Simulation summary

| Formula | Symmetry | Theory | Result |
|---|---|---|---|
| Cd7MgS4Se4 | P3m1, trigonal | r2SCAN meta-GGA | unit-cell volume 429.7 Å³; number of formula units Z 1 |
| magnesium aluminate spinel | Fd-3m, cubic | r2SCAN meta-GGA | unit-cell volume 528.6 Å³; number of atoms in the cell 56 |
| 4H-zinc sulfide | P63mc, hexagonal | r2SCAN meta-GGA | unit-cell volume (Z = 4) 156.6 Å³ |
| indium arsenate | P21/c, monoclinic | r2SCAN+rVV10 | unit-cell volume (24 atoms) 295.7 Å³ |
| MnAgZnIn | P4mm | AM05 | unit-cell volume (4 atoms) 63.90 Å³ |
| ZrVS4 | I-4, tetragonal | DFT (PBEsol) | unit-cell volume (12 atoms) 291.1 Å³ |
| Au2Nb3Ta5 | Amm2, orthorhombic | DFT (PBEsol) | unit-cell volume 348.0 Å³; number of formula units Z 2 |
| CdMgCs2Br6 | P-3m1, trigonal | DFT (PBE) | unit-cell volume 355.7 Å³; number of atoms in the cell 10; volume per atom 35.57 Å³ |
| SnCr2Rb2Se6 | C2/m, monoclinic | r2SCAN+rVV10 | unit-cell volume 598.0 Å³; number of atoms in the cell 22 |
| yttrium palladium borocarbide | I4/mmm, tetragonal | DFT (PBEsol) | unit-cell volume 148.7 Å³; number of formula units Z 2; volume per atom 12.39 Å³ |
| BeLiAs | P4/nmm, tetragonal | DFT (PBEsol) | unit-cell volume 85.01 Å³; number of atoms in the cell 6; volume per atom 14.17 Å³ |
| florenskyite (FeTiP) | - | r2SCAN meta-GGA | unit-cell volume (Z = 4) 151.0 Å³ |